Computed values

When a Ba2ZnN2(110)/ScNbO4(010) junction is calculated with r2SCAN+rVV10, the W_sep is 1.17 J/m^2, the smallest cross-interface atomic separation is 2.13 angstrom and the interface dipole is -1.78 eV.
When NaRbSO4 (P21/m, #11) is calculated with r2SCAN + SOC, the hole-band spin splitting is 0.00 meV, the spin-splitting parameter α of the valence band is 0.00 eV Å, the conduction-band spin splitting Δ_c is 0.00 meV and the linear spin-splitting coefficient of the conduction band is 0.00 eV Å.
We ran r2SCAN with HSE06 band edges on In vacancy in Ag2ZnIn2S5 (Cm) (site 2a at 0.81 0 0.8, in the growth that favours it most) (remark: further charges may be stable) and found that its defect formation energy at the valence band maximum (q = +1) is 1.95 eV, its defect formation energy at the valence band maximum (q = -1) is 2.62 eV, its defect formation energy at the valence band maximum (q = -2) is 3.16 eV and its defect formation energy at the valence band maximum (q = -3) is 4.15 eV.
When YPt4In6 (I-42m) is calculated with r2SCAN meta-GGA, the 4d-projected electron count per Y site in the occupied bands is 1.9, the occupied Y 4d band centre relative to E_F is -2.61 eV, the 5d-projected electron count per Pt site in the occupied bands is 9.0, the occupied Pt 5d band centre relative to E_F is -3.52 eV, the 5s-projected electron count per In site in the occupied bands is 1.2 and the occupied In 5s band centre relative to E_F is -5.79 eV.
When Cu2Pd8Zr (C2/m, #12) is calculated with r2SCAN meta-GGA, the principal EFG component V_zz at the Zr site is -0.77 ×10²¹ V/m², the η of the EFG at Zr is 0.27, the magnitude of the Zr quadrupole coupling constant is 3.28 MHz, the highest NQR transition frequency for Zr is 0.971 MHz, the principal EFG component V_zz at the Cu site is 0.70 ×10²¹ V/m² and the η of the EFG at Cu is 0.54.
We ran r2SCAN meta-GGA on Pd4MgLa (F-43m, #216) and found that its V/N is 19 A^3/atom.
When a sheet of WMoSSe3 (P2/m) (1 layer) is calculated with r2SCAN+D3(BJ), the cleavage energy E_cl is 0.5 J/m^2.
We ran HSE06 hybrid DFT on the Ge_P defect (next to 4 Al) in Al3In3P2As4 (P3m1, #156) (on 1 of 6 sublattice sites) (remark: doubtful: the k-mesh, or the interpolation on it, may be too coarse) and found that its calculated maximum bandgap in the neighbourhood of the Fermi energy is 1.291 eV.
We ran r2SCAN + SOC on p-type transport in AlYSr2S5 (Cmc21, #36) and found that its S (300 K, doping 1e+18 cm⁻³) is 519 μV/K, its S (300 K, doping 1e+19 cm⁻³) is 323 μV/K, its S (300 K, doping 1e+20 cm⁻³) is 146 μV/K and its S (300 K, doping 1e+21 cm⁻³) is 51 μV/K.
When electrons in MgCdSn2P4 (I-4) is calculated with HSE06 + SOC, the (S²σ/τ)_max at T = 300 K subject to abs(S) ≥ 100 μV/K is 1.4 ×10¹⁰ W/(m K² s).
We ran r2SCAN meta-GGA on Li2PtO3 (C2/m) (at 300 K) and found that its κ_L ∥ a (within one 100 nm grain) is 3.9 W/(m·K), its lattice thermal conductivity κ_L of an individual 100 nm crystallite along the b axis is 3.7 W/(m·K) and its intragrain lattice thermal conductivity along c for a grain size of 100 nm is 2.2 W/(m·K).
We ran r2SCAN meta-GGA on Pb2Sb2O7 (Ima2, #46) and found that its electron DOS effective mass is 1.3 m₀, its effective conduction band density of states (300 K) is 3.8e+19 per cm³, its energy separation to the next conduction band is 0.55 eV, its effective mass of a hole (m*_h) is 3.1 m₀, its DOS effective mass m*_DOS (holes) is 5.8 m₀ and its VB effective density of states at 300 K is 3.5e+20 per cm³.